Computed values

r2SCAN+rVV10 gives orthorhombic IrF4 in Cmce an enthalpy of formation of -1.55 eV per atom. r2SCAN predicts that rhombohedral CmBN2 in R-3c has an enthalpy of formation of -1.48 eV per atom. r2SCAN predicts that rhombohedral Sn4Co9Ge7 in R-3m has an enthalpy of formation of 0.03 eV per atom. r2SCAN+rVV10 gives trigonal BiHgAs in P3m1 an enthalpy of formation of 0.05 eV per atom.